With r2SCAN, we obtain for MgSO₃ in P2₁/c, #14 a ⟨q_Bader⟩(Mg) of 1.78 e, a ⟨q_Bader⟩(S) of 2.63 e and a ⟨q_Bader⟩(O) of -1.47 e. Calculations on Hf₂Rh₅Ge in Pbam, #55 with r2SCAN yield a ⟨q_Bader⟩(Hf) of 1.78 e, a ⟨q_Bader⟩(Rh) of -0.75 e and a ⟨q_Bader⟩(Ge) of 0.16 e. With r2SCAN+rVV10, we obtain for Ag₂AuPSe₄ in I-4, #82 a ⟨q_Bader⟩(Ag) of 0.36 e, a ⟨q_Bader⟩(Au) of 0.05 e, a ⟨q_Bader⟩(P) of 0.51 e and a ⟨q_Bader⟩(Se) of -0.32 e. Calculations on Na₂LiAu₃ in P6₃/mmc, #194 with r2SCAN yield a ⟨q_Bader⟩(Na) of 0.80 e, a ⟨q_Bader⟩(Li) of 0.86 e and a ⟨q_Bader⟩(Au) of -0.82 e. With r2SCAN, we obtain for MgMoSn₄ in I4/mcm, #140 a ⟨q_Bader⟩(Mg) of 1.55 e, a ⟨q_Bader⟩(Mo) of -0.40 e and a ⟨q_Bader⟩(Sn) of -0.29 e. Calculations on Ni₈SbP₂ in C2/m, #12 with r2SCAN yield a ⟨q_Bader⟩(Ni) of 0.07 e, a ⟨q_Bader⟩(Sb) of 0.20 e and a ⟨q_Bader⟩(P) of -0.36 e. With r2SCAN, we obtain for Sr₂Ga₃Si in P-6m2, #187 a ⟨q_Bader⟩(Sr) of 1.37 e, a ⟨q_Bader⟩(Ga) of -0.62 e and a ⟨q_Bader⟩(Si) of -0.88 e. With r2SCAN, we obtain for Rb₄AcPa₃O₁₂ in Im-3m, #229 a ⟨q_Bader⟩(Rb) of 0.85 e, a ⟨q_Bader⟩(Ac) of 2.32 e, a ⟨q_Bader⟩(Pa) of 2.95 e and a ⟨q_Bader⟩(O) of -1.22 e. With r2SCAN, we obtain for Yb2Ni12P7 in P-6 a ⟨q_Bader⟩(Yb) of 1.46 e, a ⟨q_Bader⟩(Ni) of 0.12 e and a ⟨q_Bader⟩(P) of -0.62 e. With r2SCAN, we obtain for YTi6Ge4 in R-3m a ⟨q_Bader⟩(Y) of 1.62 e, a ⟨q_Bader⟩(Ti) of 0.92 e and a ⟨q_Bader⟩(Ge) of -1.78 e. Calculations on Tb₃CuAl₃Ge₂ in P-62m, #189 with r2SCAN yield a ⟨q_Bader⟩(Tb) of 1.42 e, a ⟨q_Bader⟩(Cu) of -1.66 e, a ⟨q_Bader⟩(Al) of 0.48 e and a ⟨q_Bader⟩(Ge) of -2.02 e. Calculations on Sc3Cu2Zn9 in Immm with r2SCAN yield a ⟨q_Bader⟩(Sc) of 1.54 e, a ⟨q_Bader⟩(Cu) of -0.46 e and a ⟨q_Bader⟩(Zn) of -0.41 e. Calculations on ScMgRh in I4mm, #107 with r2SCAN yield a ⟨q_Bader⟩(Sc) of 1.39 e, a ⟨q_Bader⟩(Mg) of 1.29 e and a ⟨q_Bader⟩(Rh) of -2.68 e. With r2SCAN, we obtain for Y2Ni5Zn5 in Pmmm a ⟨q_Bader⟩(Y) of 1.69 e, a ⟨q_Bader⟩(Ni) of -0.53 e and a ⟨q_Bader⟩(Zn) of -0.14 e. Calculations on LaPdAl₅ in P4/mmm, #123 with r2SCAN yield a ⟨q_Bader⟩(La) of 0.91 e, a ⟨q_Bader⟩(Pd) of -3.52 e and a ⟨q_Bader⟩(Al) of 0.52 e. Calculations on CaHg₂Br₆ in C2/c, #15 with r2SCAN+rVV10 yield a ⟨q_Bader⟩(Ca) of 1.56 e, a ⟨q_Bader⟩(Hg) of 0.71 e and a ⟨q_Bader⟩(Br) of -0.50 e.